Computed values

With r2SCAN with HSE06 band edges, we obtain for Si on Ga's site in InGa3N4 (space group Cm) (site 2a at 0.5 0 0.5, in equilibrium with the phases into which the crystal would decompose) (remark: further charges may be stable) a formation energy with Fermi level in mid gap of -0.47 eV.
Calculations on NiPt(BO₃)₂ (space group R3̄) with r2SCAN+U yield a bulk modulus of 190 GPa.